Calculated properties

## B2 ScCu (Pm-3m, no. 221)
r2SCAN+rVV10 results
mean ε2 of the transitions between bands from 800 to 2500 nm: 22.2
mean absorption of a small sphere in water from 700 to 1350 nm: 8.9 μm² per μm³
mean absorption of a small sphere in water from 400 to 700 nm: 27.1 μm² per μm³

## V5Cr (Cmmm, no. 65)
DFT (r2SCAN) results
mean ε2 of the transitions between bands from 800 to 2500 nm: 32.3
mean absorption of a small sphere in water from 700 to 1350 nm: 5.3 μm² per μm³
mean absorption of a small sphere in water from 400 to 700 nm: 9.9 μm² per μm³

## Bi2InTe4 (R-3m, no. 166)
r2SCAN+rVV10 results
mean ε2 of the transitions between bands from 800 to 2500 nm: 20.5
mean absorption of a small sphere in water from 700 to 1350 nm: 2.51 μm² per μm³
mean absorption of a small sphere in water from 400 to 700 nm: 7.6 μm² per μm³

## DyScSb (P4/nmm)
DFT (r2SCAN) results
mean ε2 of the transitions between bands from 800 to 2500 nm: 18.5
mean absorption of a small sphere in water from 700 to 1350 nm: 7.7 μm² per μm³
mean absorption of a small sphere in water from 400 to 700 nm: 14.7 μm² per μm³